Calculated properties

[PET-OMat-S (machine-learned potential)] Zn2Hg2SeSTe2 (P3m1): volume of the unit cell = 233.0 Å³, number of formula units Z = 1
[PBEsol] rocksalt aluminium arsenide (Fm-3m): cell volume V (Z = 4) = 145.1 Å³, volume per atom = 18.13 Å³
[BLYP] CsH2PO4 (P21/m): conventional cell volume = 259.4 Å³, number of formula units Z = 2, volume per atom = 16.21 Å³
[MACE-MPA-0 (machine-learned potential)] AlZnC (F-43m): unit cell volume = 146.2 Å³, number of atoms in the cell = 12
[r2SCAN+SOC] CuCa2SrBa (P4/mmm): volume of the conventional unit cell = 211.4 Å³, number of atoms in the cell = 5
[PET-MAD-S 1.6 (machine-learned potential)] MoRbTeO6 (P312): unit cell volume = 153.7 Å³, number of atoms in the cell = 9
[r2SCAN] copper chromium diselenide (CuCrSe2) (R3m): unit cell volume (hexagonal axes, 12 atoms) = 229.1 Å³
[r2SCAN] barium lithium fluoride (LiBaF3) (Pm-3m): unit cell volume (5 atoms) = 63.88 Å³
[PBE+U] VB2O4F (P3_2): cell volume = 208.6 Å³, number of formula units Z = 3
[PBEsol] ZrCu2Te3 (C2/m): cell volume V (24 atoms) = 578.4 Å³, volume per atom = 24.10 Å³
[r2SCAN+rVV10] RhPdTe2Br2 (C2/m): volume of the conventional unit cell = 603.6 Å³, number of formula units Z = 4
[r2SCAN] Al3GaO6 (Cm): unit cell volume = 192.0 Å³, number of formula units Z = 2
[r2SCAN] GaCu2BS4 (I-42m): conventional cell volume (16 atoms) = 259.4 Å³
[r2SCAN] ZnPd2Ni (Fm-3m): unit cell volume = 215.0 Å³, number of atoms in the cell = 16, volume per atom = 13.44 Å³
[PBE+U] Mn5Na2O10 (P-1): unit cell volume (17 atoms) = 218.4 Å³
[r2SCAN] NaTa11B4Bi2 (I-4m2): volume of the unit cell = 594.0 Å³, number of atoms in the cell = 36
[PBEsol] Ag4MgCaSe8 (I-4): volume of the conventional unit cell (28 atoms) = 633.5 Å³
[SevenNet-l3i5 (machine-learned potential)] Al2GaN3 (P-3m1): cell volume (Z = 2) = 106.1 Å³
[PBEsol] NiPdK2H6 (P-3m1): cell volume V = 133.9 Å³, number of atoms in the cell = 10, volume per atom = 13.39 Å³
[MACE-MPA-0 (machine-learned potential)] CdHg2ZnTe4 (I-4): volume of the unit cell = 560.0 Å³, number of formula units Z = 2
[r2SCAN] CuNi2 (I4/mmm): volume of the conventional unit cell (6 atoms) = 64.92 Å³, volume per atom = 10.82 Å³
[PBEsol] Zn3CdS3Se (Cm): unit cell volume (16 atoms) = 341.7 Å³, volume per atom = 21.35 Å³
[r2SCAN] LiTaSeS (P63mc): unit cell volume = 134.6 Å³, number of atoms in the cell = 8
[MACE-MPA-0 (machine-learned potential)] SrCaO6 (C2): cell volume V = 218.4 Å³, number of formula units Z = 2, volume per atom = 13.65 Å³